Computed values

Sr$_{4}$HfO$_{6}$ (strontium hafnium oxide) [R$\bar{3}$c, No. 167], at 300 K | r2SCAN | cubic forces at classical thermal displacements percent of harmonic 16 | four phonon percent of heat carrying phonons scattering 8 | tunnelling percent of conductivity 15
Mo$_{2}$O$_{3}$ (molybdenum oxide) [R$\bar{3}$c, No. 167], at 300 K | r2SCAN+U | cubic forces at classical thermal displacements percent of harmonic 16 | four phonon percent of heat carrying phonons scattering 2 | tunnelling percent of conductivity 1
CoSO4 [Pnma], at 600 K | r2SCAN+U | cubic forces at classical thermal displacements percent of harmonic 18 | four phonon percent of heat carrying phonons scattering 22 | tunnelling percent of conductivity 33
Cu2BeSnTe4 [I-4], at 300 K | r2SCAN+rVV10 | cubic forces at classical thermal displacements percent of harmonic 21 | four phonon percent of heat carrying phonons scattering 14 | tunnelling percent of conductivity 1
half-Heusler TiNiSn, at 300 K | r2SCAN | cubic forces at classical thermal displacements percent of harmonic 14 | four phonon percent of heat carrying phonons scattering 3 | tunnelling percent of conductivity 0.00
tetragonal BaMoO$_{4}$, at 300 K | r2SCAN | cubic forces at classical thermal displacements percent of harmonic 15 | four phonon percent of heat carrying phonons scattering 13 | tunnelling percent of conductivity 9
LaSF [P6$_{3}$/mmc, No. 194], at 600 K | r2SCAN | cubic forces at classical thermal displacements percent of harmonic 21 | four phonon percent of heat carrying phonons scattering 12 | tunnelling percent of conductivity 12
ZrAl8C7 [R-3m], at 300 K | r2SCAN | cubic forces at classical thermal displacements percent of harmonic 13 | four phonon percent of heat carrying phonons scattering 4 | tunnelling percent of conductivity 2